Calculated properties

According to r2SCAN, Y$_3$P$_2$Te in P$\bar{3}$m1 has a volume of 24.9 Å³ per atom.
According to PBEsol, In5AsSb4 in R3m (+4.5% biaxial strain in the (0001) plane) has a volume of 35.4 Å³ per atom.
At the r2SCAN level, Nb$_5$PbSe$_8$ in C2/m shows a volume of 21.1 Å³ per atom.
At the PET-MAD-S 1.6 (machine-learned potential) level, BiAgFr2Cl6 in Fm-3m shows a volume of 31.5 Å³ per atom.